compound	symmetry	functional	magnetic moment [μB per formula unit]
Cd2 O8 Ti3	No. 186	r²SCANh	0.00